Y2NiGa (P21/m); r2SCAN meta-GGA; weighted surface energy of the Wulff shape 1.13 J/m2; Wulff area fraction of the main facet family 30 %; flatness of the equilibrium crystal shape 1.245; elongation of the equilibrium crystal habit 1.01; Wulff crystal sphericity 0.91; formation energy at a particle size of 5 nm -0.334 eV/atom